Calculated properties

We ran r²SCAN+rVV10 on the (0001) surface of ScHCl (space group R-3m) (ending in Cl over Sc) and found that its outward displacement of the outermost Cl atoms relative to the slab centre is 0.00 Å.